* Zr2TiV6Mn3 (Immm), +1% uniaxial strain along [001]: r2SCAN maximum distance from V to its first-shell neighbors 3.168 Å, mean lateral strain ε_lat -0.306 %